Within r2SCAN, CaPt2In2 [P21/m] is found to have a mean Bader atomic volume of calcium of 14.6 Å3, a mean Bader atomic volume of platinum of 28.0 Å3 and a mean Bader atomic volume of indium of 20.9 Å3.